Computed values

r2SCAN+rVV10 predicts that NdCl3·6H2O (P2/c) has a stiffness coefficient c44 of 6.9 GPa, a stiffness coefficient c55 of 10.3 GPa, a stiffness coefficient c66 of 12.4 GPa, a stiffness coefficient c15 of 4.0 GPa, a stiffness coefficient c25 of 1.4 GPa and a stiffness coefficient c35 of -1.8 GPa.